{"compound": "C24H34Cl2N4NiO4P2S4", "space_group": "P-1", "method": "HSE", "calculated band gap [eV]": 3.85}